Computed values

Calculations on a Se vacancy in chalcopyrite copper gallium diselenide (Δμ at the growth limit of lowest defect ΔH$_f$) with r2SCAN with HSE06 band edges yield a formation energy in the +2 charge state with the Fermi level at the valence band maximum of 1.68 eV, a formation energy in the +1 charge state with the Fermi level at the valence band maximum of 2.65 eV, a formation energy in the 0 charge state with the Fermi level at the valence band maximum of 1.93 eV, a formation energy in the -1 charge state with the Fermi level at the valence band maximum of 3.02 eV and a formation energy in the -2 charge state with the Fermi level at the valence band maximum of 4.36 eV. With r2SCAN with HSE06 band edges, we obtain for substitutional In in diamond (carbon) (Δμ at the growth limit of lowest defect ΔH$_f$) a formation energy in the +2 charge state with the Fermi level at the valence band maximum of 14.23 eV, a formation energy in the +1 charge state with the Fermi level at the valence band maximum of 14.32 eV, a formation energy in the 0 charge state with the Fermi level at the valence band maximum of 15.29 eV and a formation energy in the -1 charge state with the Fermi level at the valence band maximum of 17.13 eV. Calculations on Ti on Zn's site in wurtzite ZnO (P63mc) (in the growth that favours it most) with r2SCAN with HSE06 band edges (remark: further charges may be stable) yield a formation energy in the +2 charge state with the Fermi level at the valence band maximum of -4.02 eV. Calculations on Mg at the Sc position in scandium(III) sulfide (Sc$_2$S$_3$) (#70) (Wyckoff position 16g (0.12, 0.12, 0.38), chemical potential limit giving the lowest defect formation energy) with r2SCAN with HSE06 band edges yield a formation energy in the +1 charge state with the Fermi level at the valence band maximum of 1.76 eV, a formation energy in the 0 charge state with the Fermi level at the valence band maximum of 1.48 eV and a formation energy in the -1 charge state with the Fermi level at the valence band maximum of 1.50 eV. With r2SCAN with HSE06 band edges, we obtain for Al at the Zn position in silver zinc tin sulfide (Ag$_2$ZnSnS$_4$) (#82) (Δμ at the growth limit of lowest defect ΔH$_f$) a formation energy in the +1 charge state with the Fermi level at the valence band maximum of -0.70 eV, a formation energy in the 0 charge state with the Fermi level at the valence band maximum of 0.90 eV and a formation energy in the -1 charge state with the Fermi level at the valence band maximum of 3.00 eV. Calculations on P on As's site in zinc-blende GaAs (F-43m) (in the growth that favours it most) with r2SCAN with HSE06 band edges yield a formation energy in the 0 charge state with the Fermi level at the valence band maximum of 0.05 eV. Calculations on interstitial O in SrBi6O4(PO4)4 (P-1) (in the growth that favours it most) with r2SCAN with HSE06 band edges yield a formation energy in the -2 charge state with the Fermi level at the valence band maximum of 7.14 eV. Calculations on an Er vacancy in MoErO$_4$Cl (#12) (Δμ at the growth limit of lowest defect ΔH$_f$) with r2SCAN with HSE06 band edges (remark: further charges may be stable) yield a formation energy in the +1 charge state with the Fermi level at the valence band maximum of 5.60 eV, a formation energy in the -1 charge state with the Fermi level at the valence band maximum of 6.68 eV, a formation energy in the -2 charge state with the Fermi level at the valence band maximum of 8.51 eV and a formation energy in the -3 charge state with the Fermi level at the valence band maximum of 10.76 eV.